Simulation summary

Within DFT (r2SCAN), intermetallic CaTaRh$_{2}$ (space group P4/mmm) is found to have an energy above hull of 0.0 meV/atom, a cohesive energy of 5.76 eV/atom, a states at Fermi level of 0.68 per eV per atom, an unenhanced Sommerfeld coefficient of 6.40 mJ/(mol K²), a density of 9.68 g/cm³ and a formation energy with spin-orbit coupling of -0.528 eV/atom.
intermetallic Sr$_{2}$Pt (space group Fm$\bar{3}$m) was studied in DFT (r2SCAN), where its energy above hull equals 0.0 meV/atom, its cohesive energy equals 3.80 eV/atom, its states at Fermi level equals 0.10 per eV per atom, its unenhanced Sommerfeld coefficient equals 0.72 mJ/(mol K²), its density equals 6.19 g/cm³ and its formation energy with spin-orbit coupling equals -0.676 eV/atom.